{"formula": "C6At6", "sg": "P21/c", "xc": "SCAN+rVV10", "conventional cell volume (24 atoms) [Å³]": 628.3}
{"formula": "SbTe2Tl", "sg": "R-3m", "xc": "SevenNet-l3i5 (machine-learned potential)", "conventional cell volume (hexagonal axes, 12 atoms) [Å³]": 417.2}
{"formula": "AgTiS2", "sg": "R3m", "xc": "PBE", "conventional cell volume (hexagonal axes, 12 atoms) [Å³]": 213.4}
{"formula": "BiRuFe2O6", "sg": "R3", "xc": "PBEsol", "remark": "doubtful", "conventional cell volume (hexagonal axes) [Å³]": 338.8, "number of formula units Z": 3}
{"formula": "Na5PSiZn", "sg": "R3m", "xc": "r²SCAN", "conventional cell volume (hexagonal axes) [Å³]": 547.4, "number of atoms in the cell": 24}
{"formula": "Co2Ni3", "sg": "I4/mmm", "xc": "r²SCAN", "conventional cell volume [Å³]": 105.9, "number of atoms in the cell": 10}
{"formula": "GeSb2Se4", "sg": "R3m", "xc": "LDA", "conventional cell volume (hexagonal axes, 21 atoms) [Å³]": 511.9}
{"formula": "Al5CdPt", "sg": "P4/mmm", "xc": "MACE-MPA-0 (machine-learned potential)", "conventional cell volume [Å³]": 125.7, "number of formula units Z": 1, "volume per atom [Å³]": 17.96}
{"formula": "GeMgSr", "sg": "Pnma", "xc": "r²SCAN", "conventional cell volume [Å³]": 309.2, "number of atoms in the cell": 12, "volume per atom [Å³]": 25.77}
{"formula": "cubic AsB", "sg": "F-43m", "xc": "LDA", "conventional cell volume [Å³]": 107.1, "number of formula units Z": 4}
{"formula": "LuScSe2", "sg": "P4/mmm", "xc": "r²SCAN", "conventional cell volume (Z = 1) [Å³]": 85.20}
{"formula": "Sr2CaO3", "sg": "P-3m1", "xc": "PBEsol", "conventional cell volume (Z = 1) [Å³]": 94.11}